First-principles data

Within r2SCAN+rVV10, hexagonal MnRhAs (P-62m, No. 189) is found to have a shear modulus of 56 GPa and a Young's modulus of 149 GPa.

Within r2SCAN, tetragonal RbPd2As2 (I4/mmm, No. 139) is found to have a shear modulus of 17 GPa and a Young's modulus of 44 GPa.